[r²SCAN + SOC] Ba(SCN)Cl [P21/m], holes: S at carrier concentration 1e+18 cm⁻³ and T = 300 K = 683 μV K⁻¹, S at carrier concentration 1e+19 cm⁻³ and T = 300 K = 485 μV K⁻¹, S at carrier concentration 1e+20 cm⁻³ and T = 300 K = 292 μV K⁻¹, S at carrier concentration 1e+21 cm⁻³ and T = 300 K = 135 μV K⁻¹
[r²SCAN + SOC] rhombohedral HoOF, n-type carriers: S at carrier concentration 1e+18 cm⁻³ and T = 300 K = -663 μV K⁻¹, S at carrier concentration 1e+19 cm⁻³ and T = 300 K = -465 μV K⁻¹, S at carrier concentration 1e+20 cm⁻³ and T = 300 K = -267 μV K⁻¹, S at carrier concentration 1e+21 cm⁻³ and T = 300 K = -80 μV K⁻¹
[HSE06 + SOC] MgGa2SnAs4 [#121], n-type carriers: S at carrier concentration 1e+18 cm⁻³ and T = 300 K = -177 μV K⁻¹, S at carrier concentration 1e+19 cm⁻³ and T = 300 K = -56 μV K⁻¹, S at carrier concentration 1e+20 cm⁻³ and T = 300 K = -48 μV K⁻¹
[r²SCAN + SOC] ordered Mg0.25Cd0.75Te [#215], n-type carriers: S at carrier concentration 1e+18 cm⁻³ and T = 300 K = -232 μV K⁻¹, S at carrier concentration 1e+19 cm⁻³ and T = 300 K = -82 μV K⁻¹, S at carrier concentration 1e+20 cm⁻³ and T = 300 K = -23 μV K⁻¹
[HSE06 + SOC] Bi3InO7 [#20], n-type carriers: S at carrier concentration 1e+18 cm⁻³ and T = 300 K = -660 μV K⁻¹, S at carrier concentration 1e+19 cm⁻³ and T = 300 K = -474 μV K⁻¹, S at carrier concentration 1e+20 cm⁻³ and T = 300 K = -279 μV K⁻¹, S at carrier concentration 1e+21 cm⁻³ and T = 300 K = -95 μV K⁻¹
[r²SCAN + SOC] Ge2S3 [Pnma], electrons (remark: The undoped crystal's own electrons and holes change the coefficient by 10 μV/K or more up to 10¹⁸ per cm³ at 600 K and up to 10¹⁹ at 900 K, and the second set's often at heavier doping and lower temperature too. Those values hang on the gap, and on giving electrons and holes the same relaxation time. r2SCAN usually makes a gap too narrow. HSE06 gives these bands a gap of 0.99 eV): S at carrier concentration 1e+18 cm⁻³ and T = 300 K = -606 μV K⁻¹, S at carrier concentration 1e+19 cm⁻³ and T = 300 K = -408 μV K⁻¹, S at carrier concentration 1e+20 cm⁻³ and T = 300 K = -213 μV K⁻¹, S at carrier concentration 1e+21 cm⁻³ and T = 300 K = -55 μV K⁻¹
[r²SCAN + SOC] BeSiSb2 [#122], n-type carriers (remark: The undoped crystal's own electrons and holes change the coefficient by 10 μV/K or more up to 10¹⁸ per cm³ at 600 K and up to 10¹⁹ at 900 K, and the second set's often at heavier doping and lower temperature too. Those values, of which some even have their sign reversed, hang on the gap, and on giving electrons and holes the same relaxation time. r2SCAN usually makes a gap too narrow. HSE06 gives these bands a gap of 0.73 eV): S at carrier concentration 1e+18 cm⁻³ and T = 300 K = -419 μV K⁻¹, S at carrier concentration 1e+19 cm⁻³ and T = 300 K = -229 μV K⁻¹, S at carrier concentration 1e+20 cm⁻³ and T = 300 K = -88 μV K⁻¹, S at carrier concentration 1e+21 cm⁻³ and T = 300 K = -33 μV K⁻¹
[r²SCAN + SOC] ZnSnAsP [#24], n-type carriers (remark: The undoped crystal's own electrons and holes change the coefficient by 10 μV/K or more up to 10¹⁸ per cm³ at 900 K, and the second set's often at heavier doping and lower temperature too. Those values hang on the gap, and on giving electrons and holes the same relaxation time. r2SCAN usually makes a gap too narrow. HSE06 gives these bands a gap of 1.13 eV): S at carrier concentration 1e+18 cm⁻³ and T = 300 K = -154 μV K⁻¹, S at carrier concentration 1e+19 cm⁻³ and T = 300 K = -50 μV K⁻¹, S at carrier concentration 1e+20 cm⁻³ and T = 300 K = -77 μV K⁻¹
[HSE06 + SOC] CdBeS2 [P-4m2], electrons: S at carrier concentration 1e+18 cm⁻³ and T = 300 K = -317 μV K⁻¹, S at carrier concentration 1e+19 cm⁻³ and T = 300 K = -139 μV K⁻¹, S at carrier concentration 1e+20 cm⁻³ and T = 300 K = -37 μV K⁻¹
[r²SCAN + SOC] MgSb2Se4 [#12], holes in the valence band (remark: The undoped crystal's own electrons and holes change the coefficient by 10 μV/K or more up to 10¹⁸ per cm³ at 900 K, and the second set's often at heavier doping and lower temperature too. Those values hang on the gap, and on giving electrons and holes the same relaxation time. r2SCAN usually makes a gap too narrow. HSE06 gives these bands a gap of 1.21 eV): S at carrier concentration 1e+18 cm⁻³ and T = 300 K = 485 μV K⁻¹, S at carrier concentration 1e+19 cm⁻³ and T = 300 K = 288 μV K⁻¹, S at carrier concentration 1e+20 cm⁻³ and T = 300 K = 108 μV K⁻¹, S at carrier concentration 1e+21 cm⁻³ and T = 300 K = 46 μV K⁻¹
[r²SCAN + SOC] KNaThF6 [#147], holes in the valence band (remark: The holes are so heavy that they may hop rather than move in bands, which the calculation assumes): S at carrier concentration 1e+18 cm⁻³ and T = 300 K = 830 μV K⁻¹, S at carrier concentration 1e+19 cm⁻³ and T = 300 K = 632 μV K⁻¹, S at carrier concentration 1e+20 cm⁻³ and T = 300 K = 434 μV K⁻¹, S at carrier concentration 1e+21 cm⁻³ and T = 300 K = 235 μV K⁻¹
[r²SCAN + SOC] Mg3HgSe4 [P-43m], electrons: S at carrier concentration 1e+18 cm⁻³ and T = 300 K = -272 μV K⁻¹, S at carrier concentration 1e+19 cm⁻³ and T = 300 K = -106 μV K⁻¹, S at carrier concentration 1e+20 cm⁻³ and T = 300 K = -31 μV K⁻¹
[r²SCAN + SOC] SrHfF6 [P21/c], electrons: S at carrier concentration 1e+18 cm⁻³ and T = 300 K = -540 μV K⁻¹, S at carrier concentration 1e+19 cm⁻³ and T = 300 K = -345 μV K⁻¹, S at carrier concentration 1e+20 cm⁻³ and T = 300 K = -174 μV K⁻¹, S at carrier concentration 1e+21 cm⁻³ and T = 300 K = -71 μV K⁻¹
[r²SCAN + SOC] Sr5P3F [#193], n-type carriers (remark: The undoped crystal's own electrons and holes change the coefficient by 10 μV/K or more up to 10¹⁸ per cm³ at 900 K, and the second set's often at heavier doping and lower temperature too. Those values hang on the gap, and on giving electrons and holes the same relaxation time. r2SCAN usually makes a gap too narrow. HSE06 gives these bands a gap of 1.51 eV): S at carrier concentration 1e+18 cm⁻³ and T = 300 K = -594 μV K⁻¹, S at carrier concentration 1e+19 cm⁻³ and T = 300 K = -397 μV K⁻¹, S at carrier concentration 1e+20 cm⁻³ and T = 300 K = -206 μV K⁻¹, S at carrier concentration 1e+21 cm⁻³ and T = 300 K = -44 μV K⁻¹
[r²SCAN + SOC] CuNbO3 [#12], n-type carriers (remark: The undoped crystal's own electrons and holes change the coefficient by 10 μV/K or more up to 10¹⁸ per cm³ at 900 K, and the second set's often at heavier doping and lower temperature too. Those values hang on the gap, and on giving electrons and holes the same relaxation time. r2SCAN usually makes a gap too narrow. HSE06 gives these bands a gap of 2.19 eV): S at carrier concentration 1e+18 cm⁻³ and T = 300 K = -734 μV K⁻¹, S at carrier concentration 1e+19 cm⁻³ and T = 300 K = -535 μV K⁻¹, S at carrier concentration 1e+20 cm⁻³ and T = 300 K = -337 μV K⁻¹, S at carrier concentration 1e+21 cm⁻³ and T = 300 K = -136 μV K⁻¹
[r²SCAN + SOC] LiAs [#14], n-type carriers (remark: The undoped crystal's own electrons and holes change the coefficient by 10 μV/K or more up to 10¹⁸ per cm³ at 600 K and up to 10¹⁹ at 900 K, and the second set's often at heavier doping and lower temperature too. Those values hang on the gap, and on giving electrons and holes the same relaxation time. r2SCAN usually makes a gap too narrow. HSE06 gives these bands a gap of 0.98 eV): S at carrier concentration 1e+18 cm⁻³ and T = 300 K = -485 μV K⁻¹, S at carrier concentration 1e+19 cm⁻³ and T = 300 K = -290 μV K⁻¹, S at carrier concentration 1e+20 cm⁻³ and T = 300 K = -117 μV K⁻¹, S at carrier concentration 1e+21 cm⁻³ and T = 300 K = -51 μV K⁻¹